Calculated properties

Formula & Space group & Functional & Conventional cell volume [Å³] & Number of atoms in the cell & Volume per atom [Å³] \\
\hline
SnSi3 & P-4m2 & PBEsol & 92.91 & 4 & 23.23 \\